CsCdYF<sub>6</sub> in P312 by BEEF-vdW → conventional cell volume 208.0 Å³, number of atoms in the cell 9, volume per atom 23.11 Å³
TaPtAl in F-43m by HSE06 → conventional cell volume 218.5 Å³, number of formula units Z 4
AuAlSe<sub>2</sub> in C2/m by PBEsol → conventional cell volume (8 atoms) 180.5 Å³
In3Ga2As4Sb in R3m by r2SCAN → conventional cell volume (hexagonal axes) 824.5 Å³, number of formula units Z 3, volume per atom 27.48 Å³
InAl<sub>2</sub>N<sub>3</sub> in P6<sub>3</sub>mc by r²SCAN+rVV10 → conventional cell volume 143.9 Å³, number of formula units Z 2
BaAu<sub>2</sub>Bi<sub>2</sub> in I4/mmm by r²SCAN+rVV10 → conventional cell volume (10 atoms) 284.9 Å³, volume per atom 28.49 Å³
Ga3Al5N7P in P3m1 by PET-OMat-S (machine-learned potential) → conventional cell volume (Z = 1) 190.7 Å³
CoPtPAs in Pmm2 by PBEsol → conventional cell volume (8 atoms) 115.7 Å³
LaAgOS in P4/nmm by r2SCAN → conventional cell volume 150.6 Å³, number of formula units Z 2
SrYGa<sub>8</sub> in C2/m by MACE-MPA-0 (machine-learned potential) (remark: doubtful: it relaxed to a cell whose proportions differ from the given one's by over 8%) → conventional cell volume (20 atoms) 408.3 Å³
PbZn<sub>2</sub>N<sub>2</sub> in P2/m by PET-OMat-S (machine-learned potential) → conventional cell volume 77.29 Å³, number of formula units Z 1, volume per atom 15.46 Å³
orthorhombic SiS<sub>2</sub> by PBEsol+D3 → conventional cell volume (Z = 4) 273.6 Å³